Calculated properties

DFT-r2SCAN predicts that orthorhombic Ru3Pd3Al5Ga (Cmm2) has a unit cell volume of 328.9 Å³ and a number of formula units Z of 2.